{"formula": "C₁₂H₈N₂NaO₈P", "sg": "P1̄, #2", "xc": "r2SCAN+rVV10", "elastic constant (C44) [GPa]": 6.1, "elastic constant (C55) [GPa]": 4.4, "elastic constant (C66) [GPa]": 4.8, "elastic constant (C14) [GPa]": 1.8, "elastic constant (C15) [GPa]": -0.3, "elastic constant (C16) [GPa]": -1.0}
{"formula": "Ag₈In₂Ga", "sg": "C2/m, #12", "xc": "r²SCAN", "elastic constant (C11) [GPa]": 122, "elastic constant (C12) [GPa]": 83.3, "elastic constant (C13) [GPa]": 61.1, "elastic constant (C22) [GPa]": 102, "elastic constant (C23) [GPa]": 87.6, "elastic constant (C33) [GPa]": 128}
{"formula": "MoMnPt2", "sg": "P4/mmm", "xc": "r²SCAN", "elastic constant (C11) [GPa]": 438, "elastic constant (C12) [GPa]": 62.8, "elastic constant (C13) [GPa]": 156, "elastic constant (C33) [GPa]": 364, "elastic constant (C44) [GPa]": 143, "elastic constant (C66) [GPa]": 87.6}
{"formula": "Ag₂GaAlO₄", "sg": "P3̄m1, #164", "xc": "r²SCAN", "elastic constant (C11) [GPa]": 285, "elastic constant (C12) [GPa]": 93.8, "elastic constant (C13) [GPa]": 74.9, "elastic constant (C33) [GPa]": 478, "elastic constant (C44) [GPa]": 14.9, "elastic constant (C14) [GPa]": 0.1}
{"formula": "MnB₄", "sg": "Pnnm, #58", "xc": "r²SCAN", "elastic constant (C11) [GPa]": 555, "elastic constant (C12) [GPa]": 82.7, "elastic constant (C13) [GPa]": 107, "elastic constant (C22) [GPa]": 938, "elastic constant (C23) [GPa]": 86.1, "elastic constant (C33) [GPa]": 538}
{"formula": "Y₆CuBi₂", "sg": "P6̄2m, #189", "xc": "r2SCAN+rVV10", "elastic constant (C11) [GPa]": 108, "elastic constant (C12) [GPa]": 37.7, "elastic constant (C13) [GPa]": 43.3, "elastic constant (C33) [GPa]": 82.8, "elastic constant (C44) [GPa]": 44.1}
{"formula": "LiMg4Os2H13", "sg": "P63/mmc", "xc": "r²SCAN", "elastic constant (C11) [GPa]": 141, "elastic constant (C12) [GPa]": 34.7, "elastic constant (C13) [GPa]": 34.4, "elastic constant (C33) [GPa]": 127, "elastic constant (C44) [GPa]": 42.2}
{"formula": "BaCoNiP₂", "sg": "I4̄m2, #119", "xc": "r²SCAN", "elastic constant (C11) [GPa]": 172, "elastic constant (C12) [GPa]": 17.8, "elastic constant (C13) [GPa]": 61.8, "elastic constant (C33) [GPa]": 122, "elastic constant (C44) [GPa]": 51.7, "elastic constant (C66) [GPa]": 46.7}
{"formula": "La₄SbAs₃", "sg": "Pmmm, #47", "xc": "r2SCAN+rVV10", "elastic constant (C11) [GPa]": 119, "elastic constant (C12) [GPa]": 21.6, "elastic constant (C13) [GPa]": 60.7, "elastic constant (C22) [GPa]": 157, "elastic constant (C23) [GPa]": 21.6, "elastic constant (C33) [GPa]": 120}
{"formula": "Sr₂Pd₃AgAl₄", "sg": "P4̄m2, #115", "xc": "r²SCAN", "elastic constant (C11) [GPa]": 117, "elastic constant (C12) [GPa]": 49.6, "elastic constant (C13) [GPa]": 75.3, "elastic constant (C33) [GPa]": 95.5, "elastic constant (C44) [GPa]": 29.3, "elastic constant (C66) [GPa]": 14.3}
{"formula": "Tb₃O₂(SeO₃)₂Cl", "sg": "Pnma, #62", "xc": "r²SCAN", "elastic constant (C11) [GPa]": 134, "elastic constant (C12) [GPa]": 69.3, "elastic constant (C13) [GPa]": 34.5, "elastic constant (C22) [GPa]": 136, "elastic constant (C23) [GPa]": 76.7, "elastic constant (C33) [GPa]": 101}
{"formula": "Ti₈GeSi₇", "sg": "P1̄, #2", "xc": "r²SCAN", "elastic constant (C24) [GPa]": 0.1, "elastic constant (C25) [GPa]": 0.1, "elastic constant (C26) [GPa]": 20.3, "elastic constant (C34) [GPa]": 0.1, "elastic constant (C35) [GPa]": -0.1, "elastic constant (C36) [GPa]": -16.2}
{"formula": "Ba2Cu(OH)6", "sg": "P21/c", "xc": "r²SCAN", "elastic constant (C44) [GPa]": 38.6, "elastic constant (C55) [GPa]": 25.1, "elastic constant (C66) [GPa]": 23.1, "elastic constant (C15) [GPa]": -8.3, "elastic constant (C25) [GPa]": -5.5, "elastic constant (C35) [GPa]": 2.3}
{"formula": "NaGaBr₄", "sg": "Pnma, #62", "xc": "r2SCAN+rVV10", "elastic constant (C44) [GPa]": 3.7, "elastic constant (C55) [GPa]": 7.6, "elastic constant (C66) [GPa]": 2.9}
{"formula": "Ca₂Cu₂AsP", "sg": "P6̄m2, #187", "xc": "r²SCAN", "elastic constant (C11) [GPa]": 188, "elastic constant (C12) [GPa]": 50.1, "elastic constant (C13) [GPa]": 34.0, "elastic constant (C33) [GPa]": 101, "elastic constant (C44) [GPa]": 41.9}
{"formula": "Sr₂Y₃Sn₄", "sg": "P2₁/c, #14", "xc": "r²SCAN", "elastic constant (C46) [GPa]": -0.3}
{"formula": "Y2NiAu", "sg": "P21/m", "xc": "r²SCAN", "elastic constant (C44) [GPa]": 31.4, "elastic constant (C55) [GPa]": 21.6, "elastic constant (C66) [GPa]": 32.2, "elastic constant (C15) [GPa]": 2.0, "elastic constant (C25) [GPa]": 0.7, "elastic constant (C35) [GPa]": 3.3}
{"formula": "C4H16I4N2O2Pb", "sg": "P21/c", "xc": "r2SCAN+rVV10", "elastic constant (C46) [GPa]": -1.9}
{"formula": "CsCo(SO₄)₂", "sg": "P1̄, #2", "xc": "r2SCAN+U", "elastic constant (C45) [GPa]": -1.6, "elastic constant (C46) [GPa]": 3.7, "elastic constant (C56) [GPa]": 2.9}
{"formula": "Ca₂ZnGe₂", "sg": "C2/m, #12", "xc": "r²SCAN", "elastic constant (C11) [GPa]": 97.1, "elastic constant (C12) [GPa]": 36.7, "elastic constant (C13) [GPa]": 28.9, "elastic constant (C22) [GPa]": 113, "elastic constant (C23) [GPa]": 22.2, "elastic constant (C33) [GPa]": 118}
{"formula": "C₄H₉NO", "sg": "P2₁/c, #14", "xc": "r2SCAN+rVV10", "elastic constant (C11) [GPa]": 17.9, "elastic constant (C12) [GPa]": 9.9, "elastic constant (C13) [GPa]": 10.6, "elastic constant (C22) [GPa]": 21.5, "elastic constant (C23) [GPa]": 7.3, "elastic constant (C33) [GPa]": 28.8}
{"formula": "ReTeS", "sg": "F4̄3m, #216", "xc": "r²SCAN", "elastic constant (C11) [GPa]": 135, "elastic constant (C12) [GPa]": 53.1, "elastic constant (C44) [GPa]": 54.7}
{"formula": "C8H13ClN4O3", "sg": "C2", "xc": "r2SCAN+rVV10", "elastic constant (C44) [GPa]": 6.7, "elastic constant (C55) [GPa]": 15.2, "elastic constant (C66) [GPa]": 7.6, "elastic constant (C15) [GPa]": 20.5, "elastic constant (C25) [GPa]": 3.4, "elastic constant (C35) [GPa]": 9.1}
{"formula": "Ca2Ag3", "sg": "Cmce", "xc": "r²SCAN", "elastic constant (C44) [GPa]": 19.5, "elastic constant (C55) [GPa]": 33.6, "elastic constant (C66) [GPa]": 17.8}
{"formula": "La₂RhCuAu", "sg": "P2₁/m, #11", "xc": "r²SCAN", "elastic constant (C46) [GPa]": 0.6}
{"formula": "Rb₂PbO₃", "sg": "Cmc2₁, #36", "xc": "r²SCAN", "elastic constant (C44) [GPa]": 24.1, "elastic constant (C55) [GPa]": 8.5, "elastic constant (C66) [GPa]": 12.6}
{"formula": "Na₄CP₂O₇·2H₂O", "sg": "P4̄, #81", "xc": "r2SCAN+rVV10", "elastic constant (C16) [GPa]": -2.4}
{"formula": "CoCO₃", "sg": "Pnma, #62", "xc": "r2SCAN+U", "elastic constant (C44) [GPa]": 85.1, "elastic constant (C55) [GPa]": 49.7, "elastic constant (C66) [GPa]": 42.1}
{"formula": "PdCu₅Si₂", "sg": "Immm, #71", "xc": "r²SCAN", "elastic constant (C11) [GPa]": 222, "elastic constant (C12) [GPa]": 114, "elastic constant (C13) [GPa]": 110, "elastic constant (C22) [GPa]": 253, "elastic constant (C23) [GPa]": 127, "elastic constant (C33) [GPa]": 310}
{"formula": "Ba₃LaTe₄", "sg": "Cmmm, #65", "xc": "r2SCAN+rVV10", "elastic constant (C44) [GPa]": 12.6, "elastic constant (C55) [GPa]": 44.2, "elastic constant (C66) [GPa]": 12.9}
{"formula": "Sr3CoRhO6", "sg": "C2/c", "xc": "r2SCAN+U", "elastic constant (C46) [GPa]": -9.7}
{"formula": "CuAl₃", "sg": "Pnma, #62", "xc": "r²SCAN", "elastic constant (C44) [GPa]": 43.5, "elastic constant (C55) [GPa]": 60.3, "elastic constant (C66) [GPa]": 50.6}